Computed values

1. Pd<sub>2</sub>K [Fd-3m]: r²SCAN volume per atom 19.9 Å^3/atom
2. C9H8N2O2S [P21]: r2SCAN+rVV10 ΔE(VB1–VB2) 0.00 eV
3. RuLuH<sub>4</sub> [Ama2]: r²SCAN average QTAIM atomic volume of Lu 13.1 Å3, average QTAIM atomic volume of Ru 17.2 Å3, average QTAIM atomic volume of H 5.2 Å3
4. Sn<sub>2</sub>Pt<sub>2</sub>Ba [P2<sub>1</sub>/m]: r²SCAN ΔH<sub>f</sub> -0.87 eV per atom
5. Sr<sub>6</sub>Sb<sub>2</sub>AsSe [P2<sub>1</sub>/c]: r2SCAN+rVV10 magnetic moment 0.10 μB per atom
6. zinc-blende ZnTe: GGA-PBEsol TO(Γ) frequency 181 cm⁻¹; vs observed: zone-centre TO phonon = 179 cm⁻¹ (zincblende, 298 K, Raman scattering)
7. InCdPd<sub>10</sub> [C2/m]: PET-OMAD-S (machine-learned potential) Voigt–Reuss–Hill shear modulus 48.54 GPa, VRH-averaged elastic modulus E 133.2 GPa, highest zone-center phonon frequency of the computed cell 216.3 cm⁻¹, mixing enthalpy with respect to Cmmm Pd<sub>5</sub>In and Cmmm Pd<sub>5</sub>Cd -1.030 meV/atom, Poisson's ratio from the Hill-averaged bulk and shear moduli 0.372, polycrystalline longitudinal sound velocity 4.500 km/s
8. Ta<sub>2</sub>RuO<sub>7</sub>F [Cmmm]: r²SCAN rms vibrational amplitude of O in the a direction at 298 K 0.083 Å, root-mean-square displacement of oxygen atoms along b at 298 K 0.082 Å, square root of the c-axis mean-square displacement (MSD) of O at 298 K 0.082 Å, rms vibrational amplitude of F in the a direction at 298 K 0.085 Å, root-mean-square displacement of fluorine atoms along b at 298 K 0.060 Å, square root of the c-axis mean-square displacement (MSD) of F at 298 K 0.125 Å